When Ba2Au2Zn3 [C2/m] is calculated with r²SCAN, the elastic constant (C11) is 68.6 GPa, the elastic constant (C12) is 43.9 GPa, the elastic constant (C13) is 32.9 GPa, the elastic constant (C22) is 76.3 GPa, the elastic constant (C23) is 46.4 GPa and the elastic constant (C33) is 67.0 GPa.
We ran HSE on the (001) surface of IrRh2 [I41/amd] (22.8 Å film) (remark: doubtful: it includes the strain energy of another functional's geometry) and found that its surface energy is 3.16 J/m².
When AlB2Mg2Rh5 [No. 127] is calculated with r2SCAN + spin-orbit coupling (remark: The undoped crystal's own electrons and holes change the coefficient by 10 μV/K or more up to 10²¹ per cm³ at 300 K, up to 10²¹ at 600 K and up to 10²¹ at 900 K, and the second set's often at heavier doping and lower temperature too. Those values hang on the overlap, and on giving electrons and holes the same relaxation time. r2SCAN can close a real gap), the undoped conductivity over relaxation time (a, 300 K) is 210 ×10¹⁸ per Ω m s, the undoped conductivity over relaxation time (a, 600 K) is 210 ×10¹⁸ per Ω m s, the undoped conductivity over relaxation time (a, 900 K) is 200 ×10¹⁸ per Ω m s, the undoped conductivity over relaxation time (c, 300 K) is 630 ×10¹⁸ per Ω m s, the undoped conductivity over relaxation time (c, 600 K) is 630 ×10¹⁸ per Ω m s and the undoped conductivity over relaxation time (c, 900 K) is 630 ×10¹⁸ per Ω m s.
We ran GLLB-SC on α-quartz germanium dioxide [No. 152] and found that its electron effective mass is 0.47 electron masses.
When AlHgSb3Si [No. 156] is calculated with r2SCAN+rVV10, the volume is 29.3 Å³ per atom.
When a substitutional N impurity at the O site in AgO2Rb [No. 47] (substituted fraction x = 1/16) is calculated with SevenNet-0 (machine-learned potential), the substitution energy is 3.65 eV.
We ran r2SCAN+rVV10 on Ba2GeS2Te2 [No. 11] and found that its elastic constant (C46) is -1.6 GPa.
We ran HSE on RhZr [No. 62] and found that its density of states within about 0.2 eV of the Fermi level is 0.295 states/eV per atom.
We ran r2SCAN+rVV10 on CsSeTe2YZn [No. 63] and found that its mean Bader basin volume (Cs) is 37.6 Å³, its mean Bader basin volume (Y) is 15.8 Å³, its mean Bader basin volume (Zn) is 15.6 Å³, its mean Bader basin volume (Te) is 46.8 Å³ and its mean Bader basin volume (Se) is 34.9 Å³.
When NbNi4Pt [No. 216] is calculated with GGA-PBEsol, the lowest optical phonon at the zone centre (negative if imaginary) is 123.6 cm⁻¹.
When Cs2H4Mg [No. 139] is calculated with r²SCAN, the lowest optical phonon at the zone centre (negative if imaginary) is 61.44 cm⁻¹, the mean electronic relative permittivity is 3.377, the long-wavelength refractive index (mean over directions) is 1.838 and the birefringence (extraordinary less ordinary index) is -0.057.
When the (110) surface of Y2Co3Si5 [Ibam] (ending in Y over 2 Si) is calculated with r²SCAN, the work function is 3.49 eV.
When InSeBr (indium selenide bromide) [No. 186] is calculated with DD-r2SCANH, the calculated smallest direct gap is 3.076 eV.
We ran r²SCAN on Ba5Pt2Zn5 [C2/m] and found that its states at the Fermi level is 0.67 per eV per atom.
We ran r²SCAN on a random mixed crystal of AgGaSSe [No. 122] and found that its formation energy is -0.58 eV per atom.
When C41Si59 glass (density 2.474 g/cm³) is calculated with r2SCAN+rVV10 (remark: a learned potential made the glass; this method failed its lab check; its conductivities tend to be low), the Allen-Feldman thermal conductivity at 300 K is 0.953 W/(m K) and the thermal diffusivity at 300 K is 0.508 mm²/s.
We ran r2SCAN+U on AgCuF8Sr2 [No. 2] and found that its nearest neighbours (Cu–F) is 1.90 Å, its nearest neighbours (Ag–F) is 2.09 Å and its nearest neighbours (Sr–F) is 2.45 Å.
When Mg3PtAl3Ge2 [P-62m] is calculated with r²SCAN, the states at Fermi level with spin-orbit coupling is 0.18 per eV per atom.
We ran LDA on a (0 1 0)-oriented Ag2S3 surface [No. 43] (12.3 Å thick film) and found that its surface electron affinity is 4.27 eV.
We ran r²SCAN on Si0.91Mg0.09O1.49N0.28 glass (remark: a learned potential made the glass) and found that its formation energy is -2.541 eV/atom.
We ran r2SCAN+rVV10 on SrLaY2Se4 [P2/m] (remark: metallic, and in good metals electrons carry most of the heat) and found that its bulk over shear modulus is 1.78, its longitudinal sound speed is 4.72 km/s, its transverse sound speed is 2.68 km/s, its mean sound speed is 2.98 km/s, its Debye temperature is 299 K and its minimum lattice thermal conductivity is 0.64 W/(m K).
We ran r2SCAN+U shifted to the HSE06 gap on K2NiF4-type potassium tetrafluoromanganate(II) and found that its onset of direct absorption at 1 per μm is 6.57 eV, its calculated onset above band gap is 1.72 eV, its onset of direct absorption at 10 per μm is 7.65 eV, its direct absorption at 589 nm is 0.00 per μm and its efficiency of an ideal solar cell 0.5 μm thick by direct absorption is 0.0 %.
We ran r2SCAN shifted to the HSE06 gap + spin-orbit coupling on WSeS [P-6m2] and found that its calculated onset above band gap is 0.73 eV, its onset of direct absorption at 10 per μm is 2.22 eV, its direct absorption at 589 nm is 5.9 per μm and its efficiency of an ideal solar cell 0.5 μm thick by direct absorption is 15.1 %.
We ran r2SCAN+rVV10 on Ni3Sn4 (100)/BaH2 (100) (remark: this method failed a lab check: work of separation) and found that its work of separation is 1.81 J/m².